{"formula": "Hf5NbN6", "sg": "#12", "xc": "r²SCAN", "convex hull distance ΔE_hull [meV atom⁻¹]": 43, "cohesive energy per atom [eV/atom]": 7.36, "N(E_F) [per eV per atom]": 0.26, "γ_bare [mJ/(mol K²)]": 7.3, "D_calc [g/cm^3]": 12.89, "spin-orbit-corrected formation energy per atom [eV/atom]": -1.774}
{"formula": "La6SnAs2Se3", "sg": "#12", "xc": "r²SCAN+rVV10", "convex hull distance ΔE_hull [meV atom⁻¹]": 18, "cohesive energy per atom [eV/atom]": 5.52, "N(E_F) [per eV per atom]": 0.35, "γ_bare [mJ/(mol K²)]": 9.8, "D_calc [g/cm^3]": 6.20, "spin-orbit-corrected formation energy per atom [eV/atom]": -1.930}
{"formula": "Ir4PdAl5", "sg": "#123", "xc": "r²SCAN", "convex hull distance ΔE_hull [meV atom⁻¹]": 8, "cohesive energy per atom [eV/atom]": 6.06, "N(E_F) [per eV per atom]": 0.14, "γ_bare [mJ/(mol K²)]": 3.2, "D_calc [g/cm^3]": 12.34, "spin-orbit-corrected formation energy per atom [eV/atom]": -0.983}
{"formula": "Sc", "sg": "Fm-3m", "xc": "r²SCAN", "convex hull distance ΔE_hull [meV atom⁻¹]": 70, "cohesive energy per atom [eV/atom]": 3.96, "N(E_F) [per eV per atom]": 0.97, "γ_bare [mJ/(mol K²)]": 2.28, "D_calc [g/cm^3]": 2.93, "measured": "Sc (P63/mmc): cohesive energy = 377.8 kJ/mol, or 3.916 eV per atom (enthalpy of atomisation); Sc (hexagonal, P63/mmc): density = 2.99 g/cm³ (298 K); Sc (α, hcp, P63/mmc): Sommerfeld coefficient = 10.334 mJ/(mol K²)"}